Computed values

## Ti5SiCN3 (Imm2, No. 44)
BEEF-vdW results
unit cell volume (20 atoms): 221.4 Å³
volume per atom: 11.07 Å³